cubic AlIn<sub>3</sub>Te<sub>4</sub> [Pm-3m, No. 221] was studied in LDA, where its atomic volume equals 27 Å³ per atom.

monoclinic Y<sub>4</sub>W<sub>2</sub>Al<sub>3</sub>C<sub>3</sub> [C2/c, No. 15] was studied in r²SCAN, where its atomic volume equals 18 Å³ per atom.

monoclinic La<sub>2</sub>SbO<sub>5</sub>F [P2<sub>1</sub>/c, No. 14] was studied in r²SCAN, where its atomic volume equals 14 Å³ per atom.

Y4Ir7Pb6 [Im-3m] was studied in PET-OMAD-S (machine-learned potential), where its atomic volume equals 20 Å³ per atom.

Within r²SCAN, tetragonal BaIrPb [P4/nmm, No. 129] (at 2 GPa) is found to have an atomic volume of 28 Å³ per atom.

tetragonal AgCuIn<sub>2</sub>S<sub>4</sub> [I-42m, No. 121] was studied in HISS, where its atomic volume equals 23 Å³ per atom.

PtAu3 [C2/m] (-2.4% biaxial strain in the (001) plane) was studied in EAM (force field), where its atomic volume equals 17 Å³ per atom.

monoclinic Sr<sub>2</sub>PtBr<sub>8</sub> [C2/m, No. 12] was studied in r2SCAN+rVV10, where its atomic volume equals 34 Å³ per atom.

rhombohedral NaBiTe<sub>2</sub> [R-3m, No. 166] was studied in HSE06+D3, where its atomic volume equals 30 Å³ per atom.

Within LDA, rhombohedral NbMo<sub>2</sub>C<sub>2</sub> [R-3m, No. 166] is found to have an atomic volume of 12 Å³ per atom.

Within r2SCAN+rVV10, orthorhombic BiInSe [Pnma, No. 62] is found to have an atomic volume of 31 Å³ per atom.

trigonal Co<sub>3</sub>CuAl<sub>2</sub> [P3m1, No. 156] (at 1.5 GPa) was studied in EAM (force field) (remark: doubtful: it relaxed to a cell whose proportions differ from the given one's by over 8%), where its atomic volume equals 13 Å³ per atom.